{"compound": "monoclinic Pr8C8Cl5", "space_group": "P2_1/c", "method": "DFT-r2SCAN", "volume [Å³ per atom]": 20.7}
{"compound": "rhombohedral intermetallic IrPt", "space_group": "R-3m", "method": "Eliashberg theory (on r²SCAN's linear response, with PBEsol's spin-orbit correction)", "Sommerfeld coefficient γ in r2SCAN, with any correction for spin-orbit coupling [mJ/(mol K²)]": 8.81, "superconducting temperature by anisotropic Eliashberg theory in r2SCAN, with any correction for spin-orbit coupling [K]": 1.4, "electron-phonon coupling λ": 0.50, "superconducting temperature by isotropic Eliashberg theory in r2SCAN, with any correction for spin-orbit coupling [K]": 1.1, "London penetration depth without defects in r2SCAN, with any correction for spin-orbit coupling [nm]": 35, "coherence length without defects in r2SCAN, with any correction for spin-orbit coupling [nm]": 376}
{"compound": "rhombohedral molybdenum tungsten boride Mo2WB6", "space_group": "R-3m", "method": "DFT-r2SCAN", "formation energy [eV per atom]": -0.22}
{"compound": "tetragonal intermetallic ScTiCo4Al2", "space_group": "P4/mmm", "method": "r²SCAN + SOC", "magnetic anisotropy constant [MJ/m³]": 0.021, "magnetic anisotropy energy [meV per magnetic atom]": 0.0033}